{"formula": "KLaO2", "sg": "R-3m, No. 166", "xc": "r2SCAN", "unit-cell volume (hexagonal axes) [Å³]": 223.2, "number of atoms in the cell": 12}
{"formula": "CsMg4As3", "sg": "P4/mmm", "xc": "PBEsol", "unit-cell volume (8 atoms) [Å³]": 211.1}
{"formula": "TaW", "sg": "Cmme, No. 67", "xc": "r2SCAN", "unit-cell volume (8 atoms) [Å³]": 135.2}
{"formula": "Al4SbPS3", "sg": "P-6m2, No. 187", "xc": "r2SCAN", "unit-cell volume [Å³]": 186.2, "number of formula units Z": 1}
{"formula": "NiV2F12", "sg": "P21, No. 4", "xc": "r2SCAN+U+rVV10", "unit-cell volume (Z = 2) [Å³]": 355.5}
{"formula": "CdZnS2", "sg": "P3m1, No. 156", "xc": "PBEsol", "unit-cell volume [Å³]": 262.5, "number of formula units Z": 3, "volume per atom [Å³]": 21.87}
{"formula": "CsLiMoO4", "sg": "Pc, No. 7", "xc": "r2SCAN+U", "unit-cell volume [Å³]": 289.9, "number of formula units Z": 2}
{"formula": "L11 PtAg", "sg": "R-3m, No. 166", "xc": "PBE", "unit-cell volume (hexagonal axes, Z = 3) [Å³]": 98.36}